Calculated properties

C9H6O7Sr (P-1) by r2SCAN+rVV10 -> hole effective mass mh* at 24° from [010] 2.6 m_0, effective mass of holes at an angle of 2° to [1−1−1] 5.8 m_0, hole effective mass mh* at 31° from [100] 25 m_0